Calculated properties

LaScO2S (P4mm, tetragonal) was studied in r2SCAN meta-GGA, where its highest longitudinal piezoelectric constant e equals 0.77 C/m², its highest longitudinal piezoelectric charge constant d equals 9.2 pC/N, its maximum shear piezoelectric response d_shear equals 9.9 pC/N, its hydrostatic charge coefficient d_h (absolute value) equals 5.1 pC/N, its max. longitudinal piezo voltage constant g equals 91.9 mV m/N and its square of the maximum thickness-mode electromechanical coupling factor equals 5.2 %.

Ba4PbO5 (I4) was studied in r²SCAN shifted to the HSE06 gap, where its static index of refraction (electronic only) equals 2.09, its high-frequency dielectric constant equals 4.36, its real part of the complex refractive index at 589 nm equals 2.17, its Δn (long-wavelength limit) equals 0.045, its birefringence at 589 nm equals 0.055 and its Abbe number equals 19.

TiZnAl (P6_3/mmc, hexagonal) (+2% strain applied along the [1-100] axis) was studied in DFT (PBEsol), where its calculated band gap equals 0.00 eV.

Within r2SCAN meta-GGA, CeRuSi3 (I4mm, tetragonal) is found to have a largest sphere-integrated spin magnetisation of 0.70 Bohr magnetons.

Within r²SCAN+rVV10, a NaCl-type GdTe(111) slab (terminated by a half-occupied layer of Gd over Te) is found to have a magnetization integrated within the sphere around each topmost Gd atom of 7.27 Bohr magnetons.

HfNb2N (P4/nmm, tetragonal) was studied in r²SCAN+SOC, where its D(E) averaged from about 0.2 eV below to about 0.2 eV above E_F equals 0.757 states/eV per atom.

Within r2SCAN meta-GGA, CaCrIn5 (P4/mmm, tetragonal) is found to have an occupation n_3d per Cr atom of 5.0, a normalized first moment of the occupied Cr 3d projected density of states about E_F of -1.92 eV, an occupation n_5s per In atom of 1.2, a normalized first moment of the occupied In 5s projected density of states about E_F of -5.34 eV, an occupation n_5p per In atom of 2.1 and a normalized first moment of the occupied In 5p projected density of states about E_F of -2.79 eV.

type K Eu2Si2O7 was studied in HSE06 hybrid DFT, where its calculated smallest direct band-gap energy E_g,dir equals 2.77 eV.